DFT results

We ran r2SCAN+rVV10 on K3Ce2HfSe6 (No. 12) and found that its shortest Hf–Se bond length is 2.74 Å, its shortest Ce–Se bond length is 2.98 Å and its shortest K–Se bond length is 3.21 Å. We ran r2SCAN+rVV10 on C22H38Cl2O8P2Pt (No. 2) and found that its shortest H–C bond length is 1.09 Å, its shortest C–O bond length is 1.42 Å, its shortest P–O bond length is 1.61 Å and its shortest Pt–Cl bond length is 2.32 Å.